DFT results

According to DFT-r2SCAN, intermetallic Hf₃Ni₂PtZn₃ (#189) has a lightness in the CIE L*a*b* color space of 79, a redness (a*) of -7, a CIE b* of -1 and a colour coordinate C* (CIELAB) of 7. According to r2SCAN+rVV10 and r2SCAN, Bi1 I1 O4 (#29) (remark: signs depend on the cell's orientation) has a d15 coefficient of 33.2 pC/N, a d24 coefficient of 1.5 pC/N, a d31 coefficient of 6.6 pC/N, a d32 coefficient of -2.5 pC/N and a d33 coefficient of 19.1 pC/N. At the r2SCAN+D4 level, AgLi4NBr2 (R-3m) (remark: doubtful) shows an average high-frequency dielectric constant of 4.611 and a n∞ (orientational average) of 2.147. At the WC level, MoPt3Al2 (P4/mmm) shows a N(E) within ~0.2 eV of EF of 0.493 states/eV per atom. According to DFT-r2SCAN, IrSn2 (Fm-3m) has a superconducting transition temperature for μ* = 0.10 of 1.2 K and a superconducting transition temperature for μ* = 0.16 of 0.30 K. According to r2SCAN+rVV10, ordered Sr₀.₃₇₅Ca₀.₆₂₅Te (#166) has a VB1–VB2 splitting of 0.00 eV. According to r2SCAN with HSE06 band edges, sulfur replacing oxygen (S_O) in epsilon-Bi₂O₃ (#56) (site 8e at 0.13 0.06 0.83, in the growth that favours it most) has a formation energy at the VBM for charge state +4 of -2.01 eV, a formation energy at the VBM for charge state +3 of -2.09 eV, a formation energy at the VBM for charge state +2 of -1.39 eV, a formation energy at the VBM for charge state 0 of 1.13 eV, a formation energy at the VBM for charge state -1 of 4.56 eV and a formation energy at the VBM for charge state -2 of 7.48 eV. At the r2SCAN+rVV10 shifted to the HSE06 gap level, Cl8 H2 Ir1 K1 (#2) shows a calculated absorption onset relative to the band gap of 0.02 eV, an absorption threshold for vertical transitions at α = 10 μm⁻¹ of 1.22 eV and an ideal solar cell efficiency for a 0.5 μm thick absorber with direct absorption only of 32.0 %. According to DFT-r2SCAN, intermetallic YZr₂Rh (#71) has an average QTAIM atomic volume of Y of 16.6 Å3, an average QTAIM atomic volume of Zr of 21.5 Å3 and an average QTAIM atomic volume of Rh of 29.0 Å3. At the r2SCAN+U level, AcFeIrO₆ (actinium iron iridium oxide) (#149) shows a mh* (ab plane) of 5.0 mₑ and a m*h,∥c of 5.5 mₑ. At the r2SCAN with HSE06 band edges level, an oxygen monovacancy (V_O) in titanite-type CaGe₂O₅ (#15) (site 4e at 0 0.07 0.25, in the growth that favours it most) (remark: further charges may be stable) shows a midgap formation energy of 0.64 eV. According to HSE06+D3, S2 Se4 Sn3 (#164) (+1.5% biaxial strain in the (0001) plane) has a unit cell dimension a of 3.815 Å, a lattice constant c of 18.58 Å, a volumetric mass density of 5.221 g/cm^3, an average nearest-neighbor distance of 2.658 Å, a minimum distance from S to its nearest neighbors of 2.608 Å and a largest S–ligand distance in the first coordination shell of 2.608 Å. According to DFT-HSE06, intermetallic FeRu₃Al₁₂ (#38) (-2.25% biaxial strain in the (001) plane, other dimensions held) has a calculated min. direct gap of 1.176 eV. At the r2SCAN+rVV10 shifted to the HSE06 gap level, As1 Ca1 Se3 (#14) shows a calculated absorption onset relative to the band gap of 0.18 eV, an absorption threshold for vertical transitions at α = 10 μm⁻¹ of 2.58 eV, a direct contribution to the absorption coefficient at 589 nm of 0.00 per μm and an ideal solar cell efficiency for a 0.5 μm thick absorber with direct absorption only of 11.9 %. At the SevenNet-0 (machine-learned potential) level, the (001) intermetallic ScNiAl₂ surface (#63) (6.6 Å film) shows a surface energy γ of 1.54 J m-2. At the r2SCAN shifted to the HSE06 gap level, K₃AcPu₂O₉ (potassium actinium plutonium oxide) (#156) shows a calculated absorption onset relative to the band gap of 0.45 eV, an absorption threshold for vertical transitions at α = 10 μm⁻¹ of 2.94 eV, a direct contribution to the absorption coefficient at 589 nm of 0.00 per μm and an ideal solar cell efficiency for a 0.5 μm thick absorber with direct absorption only of 4.4 %.